First-principles data

Formula	Space group	Functional	Result
Rh2Zn5	Pbam, No. 55	r2SCAN	orbital-resolved DOS at EF for Rh 4d (eV⁻¹ per Rh atom) 0.45; orbital-resolved DOS at EF for Zn 3d (eV⁻¹ per Zn atom) 0.007
CoCuLa2O6	R-3, No. 148	r2SCAN+U shifted to the HSE06 gap	RI (long-wavelength limit) 2.86; electronic part of the relative permittivity (εel) 8.19; RI at 589 nm 4.23; optical anisotropy Δn in the long-wavelength limit 0.019; birefringence (λ = 589 nm) 0.125; direct optical absorption onset E_onset at 1 μm⁻¹ 2.12 eV